DFT results

## Ga2Te2S (Cc), temp. 600 K
r²SCAN+rVV10 results
50% thermal conductivity accumulation frequency: 31 cm⁻¹
90% thermal conductivity accumulation frequency: 64 cm⁻¹

## Sr4OBr6 (P6_3mc), temp. 300 K
r²SCAN+rVV10 results
50% thermal conductivity accumulation frequency: 28 cm⁻¹
90% thermal conductivity accumulation frequency: 108 cm⁻¹